When potassium tantalum oxide (KTa$_2$O$_5$) (No. 141) is calculated with r2SCAN, the E$_p$,mid/E$_p$,max of the three principal plasma energies is 1, the mean interband contribution to Im ε between 800 and 2500 nm is 6.5, the average C$_{abs}$/V of a small sphere in water (λ = 700–1350 nm) is 27.6 μm² per μm³ and the average C$_{abs}$/V of a small sphere in water (λ = 400–700 nm) is 13.4 μm² per μm³.